Computed values

| formula | symmetry | theory | remark | total spin moment [μB/formula unit] |
|---|---|---|---|---|
| PtMn$_3$ intermetallic | Pm-3m | WC | not the ground state | 1.97 |
| TiV2B2 | Cmmm | r2SCAN | - | 0.00 |
| yttrium ruthenium silicide Y$_3$Ru$_2$Si$_3$ | Cmcm | r2SCAN | - | 0.00 |
| lithium barium technetium oxide LiBa$_3$Tc$_2$O$_9$ | P-3m1 | r2SCAN | - | 0.00 |